Simulation summary

Within GGA-PBEsol, Co2NiCu2Al5 in P4mm (remark: another spin order may be lower) is found to have a magnetic moment per formula unit of 0.66 μB.